| formula | symmetry | functional | energy above hull (E_hull) [meV atom⁻¹] | crystallographic density Dx [g cm⁻³] |
|---|---|---|---|---|
| Mn(BF4)2 | C2/m | r2SCAN+U+rVV10 | 52 | 3.12 |